Simulation summary

Q: What does r2SCAN+rVV10 give for In4SnS7 [Pc]?
A: The CBM effective mass is 0.41 m₀.

Q: What does PBEsol give for LaYbH2O4 [Pm]?
A: The CBM effective mass is 0.51 m₀.

Task: estimate the r2SCAN+rVV10 result for Pb2CuO2Cl2 [I4/mmm].
Answer: CBM effective mass 1.30 m₀

Task: estimate the r2SCAN+U+rVV10 result for Cs3Cd2MnBr9 [P-3m1].
Answer: CBM effective mass 0.24 m₀

Task: estimate the GLLB-SC result for Mg6STe5 [C2/m] (remark: doubtful).
Answer: CBM effective mass 0.28 m₀

Q: What does r2SCAN give for TaN [I41md]?
A: The CBM effective mass is 0.49 m₀.

Q: What does PBEsol give for InVO4 [I41/a] (lattice parameters set to ScVO4 values)?
A: The CBM effective mass is 1.11 m₀.

Q: What does r2SCAN+rVV10 give for RbNa2AcBr6 [R3]?
A: The CBM effective mass is 0.38 m₀.

Task: estimate the r2SCAN+U+rVV10 result for BiMnO2Cl [P21/m].
Answer: CBM effective mass 0.81 m₀

Task: estimate the rVV10 result for a 2D sheet of Y2CBr2 [R-3m] (1-layer).
Answer: CBM effective mass 0.35 m₀

Q: What does PBEsol give for MgCd2HgSSe3 [Pm]?
A: The CBM effective mass is 0.06 m₀.

Q: What does r2SCAN give for KTP-type TlTiO(PO4)?
A: The CBM effective mass is 4.90 m₀.